DFT results

Sc$_{5}$Co$_{2}$Ga (I4/mcm, tetragonal)
functional: r²SCAN
energy above hull: 89 meV/atom
cohesive energy: 4.34 eV/atom
states at Fermi level: 0.78 per eV per atom
unenhanced Sommerfeld coefficient: 14.72 mJ/(mol K²)
density: 4.54 g/cm³

La3Pd6Ag2 (Im-3m)
functional: r²SCAN
energy above hull: 32 meV/atom
cohesive energy: 4.51 eV/atom
states at Fermi level: 0.20 per eV per atom
unenhanced Sommerfeld coefficient: 5.3 mJ/(mol K²)
density: 9.00 g/cm³

Pd$_{5}$Te$_{6}$ (C2/m, monoclinic)
functional: r²SCAN
energy above hull: 76 meV/atom
cohesive energy: 3.39 eV/atom
states at Fermi level: 0.62 per eV per atom
unenhanced Sommerfeld coefficient: 16.1 mJ/(mol K²)
density: 8.23 g/cm³
formation energy with spin-orbit coupling: -0.282 eV/atom

RhZn (C2/m, monoclinic)
functional: r²SCAN
energy above hull: 77 meV/atom
cohesive energy: 3.81 eV/atom
states at Fermi level: 0.39 per eV per atom
unenhanced Sommerfeld coefficient: 1.82 mJ/(mol K²)
density: 10.31 g/cm³